Calculated properties

Mg₂CdO₃ (C2/m) by r2SCAN+rVV10 => magnetization M 0.00 μB/atom
Li₃NpS₄ (P2/c), 237Np Mössbauer spectrum by r²SCAN => Np IS vs. NpAl₂ -22 mm/s
La₂ScInO₆ (P2₁/c), hole transport by HSE06 with spin–orbit coupling => thermoelectric power (TEP) at 900 K with doping of 1e+18 per cubic centimetre 773 μV/K, thermoelectric power (TEP) at 900 K with doping of 1e+19 per cubic centimetre 575 μV/K, thermoelectric power (TEP) at 900 K with doping of 1e+20 per cubic centimetre 379 μV/K, thermoelectric power (TEP) at 900 K with doping of 1e+21 per cubic centimetre 202 μV/K
tetragonal dimolybdenum nitride, dilute Ti substitutional on Mo by r²SCAN (remark: with a chemical potential of 0.0 eV for the replaced atom) => solution energy E_sol (elemental solute reference) -2.18 eV
K₄PdO₄ (I4/m) by r²SCAN => reflectivity (450 nm) 9 %, reflectivity (550 nm) 11 %, reflectivity (633 nm) 21 %, reflectivity (650 nm) 17 %
Y₂Ni₄SnSi₃ (Amm2) by HSE => calculated bandgap energy 0.00 eV
ordered Cd₀.₂₅Zn₀.₇₅Se (P4̄3m), Li substitutional on Cd, at the defect's most favorable μ limit by r2SCAN with HSE06 band edges (remark: further charges may be stable) => E_f(q = +1, EF = E_VBM) 1.05 eV, E_f(q = 0, EF = E_VBM) 0.94 eV, E_f(q = -1, EF = E_VBM) 1.10 eV
Sr4Pt2Zn3 (C2/m) by r²SCAN => reflectivity (450 nm) 47 %, reflectivity (550 nm) 59 %, reflectivity (633 nm) 59 %, reflectivity (650 nm) 60 %
Sr₅GeAs₂ (Pna2₁), without spin polarization by r²SCAN => formation energy -1.05 eV/atom
SrNiH₆(112̄0) slab (R3̄m), 4.7 Å thick film by HSE => calculated Eg^dir 4.473 eV
P-3m1 PdTe2(0001) on R3m ZrCl2(0001) by r2SCAN+rVV10 (remark: this method failed a lab check: work of separation) => interfacial work of separation 0.259 J m-2
TaMnRhPt (Pmmm) by r²SCAN => shortest Mn–Pt bond length 2.71 Å, shortest Ta–Rh bond length 2.71 Å
Ba4Sr3Ca (C2/m) by r²SCAN => Ba 5d projected DOS at the Fermi level (states/eV per Ba atom) 0.51, Sr 4d projected DOS at the Fermi level (states/eV per Sr atom) 0.31, Ca 3d projected DOS at the Fermi level (states/eV per Ca atom) 0.19
CaRh4Ga2Si (R-3m) by r²SCAN => formation energy -0.71 eV/atom
CaAu2GeS4 (I222) by PET-OMat-S (machine-learned potential) => K0 13 GPa
Sr₃ScRhO₆ (R3̄c), temp. 600 K by r²SCAN => frequency at which the normalised accumulated lattice thermal conductivity reaches 50% 87 cm⁻¹, frequency at which the normalised accumulated lattice thermal conductivity reaches 90% 286 cm⁻¹
Ba4ZrAs4 (P42/nmc) by r2SCAN+rVV10 => Ba c-axis RMS displacement at 298 K 0.133 Å, Ba RMS displacement ⊥ c at 298 K 0.121 Å, Zr c-axis RMS displacement at 298 K 0.095 Å, Zr RMS displacement ⊥ c at 298 K 0.099 Å, As c-axis RMS displacement at 298 K 0.133 Å, As RMS displacement ⊥ c at 298 K 0.116 Å
GaCl2F (Cmc21) by r2SCAN+rVV10 => calculated bandgap energy 4.52 eV
CuAs₂ (P2₁/c) by r2SCAN with spin–orbit coupling => valence-band spin splitting Δv 0.00 meV, valence-band spin-splitting strength αv 0.00 eV Å, conduction-band spin splitting Δc 0.00 meV, conduction-band spin-splitting coefficient α 0.00 eV Å
In₃Ga₃Sb₂P₄ (Cm), -1.6% equibiaxial strain in (001) by GGA-PBEsol (remark: without LO-TO splitting) => maximum zone-center phonon frequency (no LO-TO splitting) 348 cm⁻¹
ScPdSb(110) with an Ag₂F(011̄1) overlayer by r2SCAN+rVV10 (remark: this method failed a lab check: work of separation) => interfacial work of separation 2.36 J m-2
clinopyroxene CaMgGe₂O₆, Li substitutional on Mg by r2SCAN with HSE06 band edges => emission linewidth at 300 K for electron capture by the 0 charge state 0.70 eV
K₂NaTaTe₄ (I4̄2m) by r2SCAN+rVV10 => absolute value of eQV_zz/h at the sodium nucleus 1.99 MHz, highest nuclear quadrupole resonance frequency of sodium 0.996 MHz, main component Vzz of the EFG tensor at Ta -2.44 ×10²¹ V/m², asymmetry parameter of the electric field gradient at Ta 0.00, absolute value of eQV_zz/h at the tantalum nucleus 187 MHz, highest nuclear quadrupole resonance frequency of tantalum 40.0 MHz
Ti₄Nb₄Sn₃ (I4/mmm) by r²SCAN => calculated bandgap energy 0.00 eV